Calculated properties

Task: estimate the r2SCAN+rVV10 result for Y5Sb3S (P63/mcm).
Answer: DOS at E_F with SOC 0.56 per eV per atom

Task: estimate the DFT (r2SCAN) result for tetragonal WFe4Al5 (P4/mmm, No. 123).
Answer: DOS at E_F with SOC 0.36 per eV per atom and E_coh with spin-orbit coupling 4.57 eV/atom

Q: What does DFT (r2SCAN) give for rhombohedral BaAu2Sn (R-3m, No. 166)?
A: The DOS at E_F with SOC is 0.37 per eV per atom.

Q: What does DFT (r2SCAN) give for Ni3RhPt12 (P4/mmm)?
A: The DOS at E_F with SOC is 1.30 per eV per atom and the E_coh with spin-orbit coupling is 5.11 eV/atom.